DFT results

PBEsol+DMFT run on tetragonal yttrium titanium germanide YTiGe (I4/mmm), (100) surface plane, 8.0 Å slab finished: Sommerfeld constant = 13.920 mJ/(mol K²)
PBEsol+DMFT run on monoclinic Ti5Au7 intermetallic (C2/m) finished: Sommerfeld constant = 44.84 mJ/(mol K²)